{"compound": "Ni3TiSn2(PO4)6", "space_group": "R3", "method": "HSE06", "sizes of the largest moments within atomic spheres (Ni) [μB]": 1.73}
{"compound": "Zn2TeS", "space_group": "P-4m2", "system": "electrons", "method": "HSE06 with spin–orbit coupling", "Seebeck coefficient at 600 K (doping 1e+18 per cm³) [μV/K]": -367, "Seebeck coefficient at 600 K (doping 1e+19 per cm³) [μV/K]": -182, "Seebeck coefficient at 600 K (doping 1e+20 per cm³) [μV/K]": -59}
{"compound": "YAuSi", "space_group": "P63/mmc, hexagonal", "method": "r²SCAN", "states at the Fermi level [per eV per atom]": 0.44}
{"compound": "orthorhombic LaGaO3", "space_group": "Pnma", "system": "interstitial H, in the growth that favours it most", "method": "r²SCAN with HSE06 band edges", "formation energy with Fermi level in mid gap [eV]": 1.54}
{"compound": "Fr2SnSeS2", "space_group": "C2/m, monoclinic", "method": "r²SCAN+rVV10", "energy above hull [meV/atom]": 0.0, "density [g/cm³]": 5.12, "formation energy with spin-orbit coupling [eV/atom]": -1.103}
{"compound": "PbMgFe2O6", "space_group": "R3, rhombohedral", "method": "r²SCAN+U", "electrons per atom (filled shells, Pb 6s)": 0.9, "band centre from the valence band top (filled shells, Pb 6s) [eV]": -7.22, "electrons per atom (filled shells, Pb 6p)": 0.9, "band centre from the valence band top (filled shells, Pb 6p) [eV]": -3.76, "electrons per atom (filled shells, Fe 3d)": 5.6, "band centre from the valence band top (filled shells, Fe 3d) [eV]": -5.43}
{"compound": "La3MnNi8", "space_group": "R3m, rhombohedral", "method": "r²SCAN", "net magnetic moment [μB/atom]": 0.43}
{"compound": "K2BaI4", "space_group": "C2/m, monoclinic", "method": "r²SCAN+rVV10", "energy above hull [meV/atom]": 78, "cohesive energy [eV/atom]": 3.20, "density [g/cm³]": 3.51, "formation energy with spin-orbit coupling [eV/atom]": -1.772, "measured": "K2BaI4 (I-43d): density = 4.12 g/cm³ (Eu2+-doped)"}
{"compound": "HfCr6P4", "space_group": "P-6m2", "method": "r²SCAN", "formation energy [eV/atom]": -0.56}
{"compound": "La3Au2Ag3", "space_group": "P-62m", "system": "neutral O interstitial, 24-atom cell", "method": "r²SCAN", "density of states within about 0.4 eV of the Fermi level [states/eV per atom]": 0.672}
{"compound": "ScTiCo2", "space_group": "Fm-3m, cubic", "system": "(110)-oriented surface, 6.4 Å thin film", "method": "optPBE-vdW", "work function [eV]": 4.14}
{"compound": "Ba2Co(AsO4)2", "space_group": "P-1, triclinic", "method": "r²SCAN+U", "elastic constant (C45) [GPa]": -3.2, "elastic constant (C46) [GPa]": -0.1, "elastic constant (C56) [GPa]": 6.1}
{"compound": "LaAu2", "space_group": "Cmmm, orthorhombic", "method": "rev-vdW-DF2", "density of states within about 0.4 eV of the Fermi level [states/eV per atom]": 0.723}
{"compound": "Sc2NbCo5B2", "space_group": "P4/mbm, tetragonal", "method": "r²SCAN", "nearest neighbours (Co–B) [Å]": 2.08, "nearest neighbours (Nb–Co) [Å]": 2.57, "nearest neighbours (Sc–B) [Å]": 2.59}
{"compound": "Cs2Cd2Te3", "space_group": "C2/c, monoclinic", "system": "temperature: 300", "method": "r²SCAN+rVV10", "lattice thermal conductivity along c at 300 K by the Boltzmann equation in r2SCAN [W/(m K)]": 0.42}
{"compound": "Sc4Rh3Ir", "space_group": "I4/mmm, tetragonal", "method": "r²SCAN", "bulk modulus [GPa]": 158}
{"compound": "NaSrCu", "space_group": "P-3m1, trigonal", "method": "r²SCAN", "net magnetic moment [μB/atom]": 0.00}
{"compound": "ZrTiSi", "space_group": "I4/mmm, tetragonal", "system": "(001)-plane biaxial strain: +2.4%", "method": "HSE06", "remark": "without LO-TO splitting", "highest zone-center phonon frequency [cm-1]": 341}
{"compound": "Rb2WI6", "space_group": "I4/m, tetragonal", "method": "HSE06", "sizes of the largest moments within atomic spheres (W) [μB]": 1.51}
{"compound": "RbMgSn", "space_group": "C2/m, monoclinic", "method": "HSE06", "theoretical band gap [eV]": 0.41}
{"compound": "Sc4HfAs5", "space_group": "Immm, orthorhombic", "method": "r²SCAN", "interband ε2 (3 eV)": 13, "interband ε2 (5 eV)": 10}
{"compound": "V2Se3", "space_group": "P-31c, trigonal", "system": "using the Cr2Se3 cell parameters", "method": "PBEsol", "density of states within about 0.4 eV of the Fermi level [states/eV per atom]": 0.973, "spin polarisation near the Fermi level [%]": 62.80, "largest spin moment on one atom [μB]": 1.753}
{"compound": "AlB2-type YSi2(10-11) on top of InGaSb2(100) [zincblende (110)]", "method": "r²SCAN+rVV10", "shortest distance across [Å]": 2.45, "interface dipole [eV]": -0.40}
{"compound": "TaCr2", "space_group": "Fd-3m, cubic", "system": "Cd-for-Ta substitution, 1 out of 8", "method": "r²SCAN", "lattice constant a [Å]": 6.893, "mean distance from the doped site to its 16 nearest neighbours [Å]": 2.885, "change in volume per atom [%]": 0.010}
{"compound": "Ca4MgTe5", "space_group": "R-3m, rhombohedral", "method": "GAM", "hole mass (harmonic mean over directions) [m_e]": 0.387}
{"compound": "PbSiCSn", "space_group": "R3m, rhombohedral", "method": "r²SCAN", "volume [Å³/atom]": 22.4}
{"compound": "Sc2PdSi", "space_group": "Amm2, orthorhombic", "method": "r²SCAN", "states at the Fermi level per eV per atom of its element (Sc 3d)": 0.58, "states at the Fermi level per eV per atom of its element (Pd 4d)": 0.096, "states at the Fermi level per eV per atom of its element (Si 3p)": 0.29}
{"compound": "ScCo2Si2", "space_group": "I4/mmm", "system": "double counting: fixed, bands: pbesol, kelvin: 600", "method": "PBEsol+DMFT at 600 K with a fixed double counting", "magnetic ions' share of the states at the poorer edge of the gap by DMFT, taken as 0 if there is no gap or a wide band sets it [%]": 0.00}
{"compound": "Rb2PaPu2S6", "space_group": "C2/m, monoclinic", "method": "r²SCAN+rVV10", "sizes of spin moments (with spin-orbit coupling, Pa) [μB]": 0.77, "sizes of spin moments (with spin-orbit coupling, Pu) [μB]": 4.54}
{"compound": "ScRu2P2", "space_group": "I4/mmm, tetragonal", "method": "PBEsol+DMFT", "largest lasting moment of a d shell in the paramagnet [μB]": 0.000, "largest instantaneous moment of a d shell [μB]": 1.427, "mass enhancement of the quasiparticles": 1.064}
{"compound": "LaCo2As2", "space_group": "I4/mmm", "system": "(103) surface, ending in Co over As", "method": "r²SCAN", "surface energy [J/m2]": 0.82}
{"compound": "Rh2Ag", "space_group": "P-3m1, trigonal", "system": "(0001)-oriented surface", "method": "r²SCAN", "surface energy [J/m2]": 1.45}